DFT results

Q: What does Boltzmann equation in the hybrid HSE06, with Pt's mass set to 51 give for VPtO<sub>4</sub> (space group Cmmm, no. 65) (temperature: 300, mass of: Pt, mass: 51.0) (remark: without scattering by spins)?
A: The mean lattice thermal conductivity at 300 K by the Boltzmann equation in HSE06, with one element's mass changed is 44.01 W/(m K), the lattice thermal conductivity in its best direction at 300 K by the Boltzmann equation in HSE06, with one element's mass changed is 66.83 W/(m K), the lattice thermal conductivity in its worst direction at 300 K by the Boltzmann equation in HSE06, with one element's mass changed is 29.07 W/(m K), the ratio of the best direction's lattice thermal conductivity to the worst's at 300 K by the Boltzmann equation in HSE06, with one element's mass changed is 2.30, the mean lattice thermal conductivity with one isotope of each element at 300 K by the Boltzmann equation in HSE06, with one element's mass changed is 44.14 W/(m K) and the lattice thermal conductivity along a at 300 K by the Boltzmann equation in HSE06, with one element's mass changed is 36.12 W/(m K).